First-principles data

| crystal | symmetry | theory | result |
|---|---|---|---|
| ScMoB2 | Amm2 | r2SCAN | energy above hull 53 meV/atom; cohesive energy 6.13 eV/atom; states at Fermi level 0.35 per eV per atom; unenhanced Sommerfeld coefficient 3.36 mJ/(mol K²); density 5.91 g/cm³ |
| Fe2RhPt3 | Cmmm | r2SCAN | energy above hull 11 meV/atom; cohesive energy 5.58 eV/atom; states at Fermi level 0.76 per eV per atom; unenhanced Sommerfeld coefficient 10.74 mJ/(mol K²); density 15.57 g/cm³; formation energy with spin-orbit coupling -0.272 eV/atom |
| Ca3Ru2Ge7 | Cmmm | r2SCAN | energy above hull 103 meV/atom; cohesive energy 4.26 eV/atom; states at Fermi level 0.40 per eV per atom; unenhanced Sommerfeld coefficient 11.2 mJ/(mol K²); density 5.76 g/cm³ |
| Y8Ge3PTe4 | R-3m | r²SCAN+rVV10 | energy above hull 0.0 meV/atom; cohesive energy 5.32 eV/atom; states at Fermi level 0.17 per eV per atom; unenhanced Sommerfeld coefficient 6.4 mJ/(mol K²); density 5.66 g/cm³; formation energy with spin-orbit coupling -1.535 eV/atom |
| Pd3Pt4In | I4/mmm | r2SCAN | energy above hull 18 meV/atom; cohesive energy 4.93 eV/atom; states at Fermi level 1.16 per eV per atom; unenhanced Sommerfeld coefficient 21.84 mJ/(mol K²); density 16.18 g/cm³; formation energy with spin-orbit coupling -0.236 eV/atom |
| CuZrVS4 | Imma | r2SCAN | energy above hull 8 meV/atom; cohesive energy 5.02 eV/atom; states at Fermi level 0.32 per eV per atom; unenhanced Sommerfeld coefficient 5.25 mJ/(mol K²); density 4.21 g/cm³ |
| CuMg14VO16 | Pmmm | r²SCAN+U | energy above hull 61 meV/atom; states at Fermi level 0.04 per eV per atom; unenhanced Sommerfeld coefficient 3.2 mJ/(mol K²); density 3.94 g/cm³ |
| Ca2Au4Ga3Sn | P-4m2 | r2SCAN | energy above hull 16 meV/atom; cohesive energy 3.54 eV/atom; states at Fermi level 0.38 per eV per atom; unenhanced Sommerfeld coefficient 8.9 mJ/(mol K²); density 9.36 g/cm³; formation energy with spin-orbit coupling -0.592 eV/atom |
| BaSr7Cu4Co4O24 | Cm | r²SCAN+U | energy above hull 118 meV/atom; states at Fermi level 0.47 per eV per atom; unenhanced Sommerfeld coefficient 44.0 mJ/(mol K²); density 5.93 g/cm³ |
| LaYCu4Sn4 | P4mm | r2SCAN | energy above hull 25 meV/atom; cohesive energy 4.10 eV/atom; states at Fermi level 0.32 per eV per atom; unenhanced Sommerfeld coefficient 7.5 mJ/(mol K²); density 7.61 g/cm³; formation energy with spin-orbit coupling -0.433 eV/atom |
| ZrNiZn2 | Pmmn | r2SCAN | energy above hull 36 meV/atom; cohesive energy 3.67 eV/atom; states at Fermi level 0.57 per eV per atom; unenhanced Sommerfeld coefficient 5.40 mJ/(mol K²); density 7.67 g/cm³ |
| RbZr2Se6 | Immm | r²SCAN+rVV10 | energy above hull 0.0 meV/atom; cohesive energy 4.59 eV/atom; states at Fermi level 0.07 per eV per atom; unenhanced Sommerfeld coefficient 1.62 mJ/(mol K²); density 5.35 g/cm³ |
| Ti8Pt3Ag | P4/mmm | r2SCAN | energy above hull 101 meV/atom; cohesive energy 5.35 eV/atom; states at Fermi level 0.53 per eV per atom; unenhanced Sommerfeld coefficient 14.9 mJ/(mol K²); density 9.18 g/cm³; formation energy with spin-orbit coupling -0.561 eV/atom |
| La3Ir | Cmcm | r2SCAN | energy above hull 49 meV/atom; cohesive energy 5.21 eV/atom; states at Fermi level 1.25 per eV per atom; unenhanced Sommerfeld coefficient 11.72 mJ/(mol K²); density 7.91 g/cm³; formation energy with spin-orbit coupling -0.473 eV/atom |
| Mn2NbSi | Fm-3m | r2SCAN | energy above hull 232 meV/atom; cohesive energy 4.61 eV/atom; states at Fermi level 0.34 per eV per atom; unenhanced Sommerfeld coefficient 3.16 mJ/(mol K²); density 6.83 g/cm³ |
| Zr5CoPb3 | P6_3/mcm | r2SCAN | energy above hull 0.0 meV/atom; cohesive energy 5.00 eV/atom; states at Fermi level 0.83 per eV per atom; unenhanced Sommerfeld coefficient 17.55 mJ/(mol K²); density 9.59 g/cm³; formation energy with spin-orbit coupling -0.389 eV/atom |